cubic GdPt₂ in Fd3̄m, #227 / r2SCAN / cell volume V: 452.4 Å³ / number of formula units Z: 8
triclinic CoGe₁₃Si₁₇P in P1, #1 / r2SCAN / unit-cell volume (Z = 1): 667.5 Å³
monoclinic Sn₂Te₅ in C2/m, #12 / r2SCAN+rVV10 / unit cell volume (14 atoms): 490.0 Å³ / volume per atom: 35.00 Å³
Ag2ZnCl4 in I-42m / HISS+SOC / volume of the conventional unit cell: 407.5 Å³ / number of atoms in the cell: 14 / volume per atom: 29.10 Å³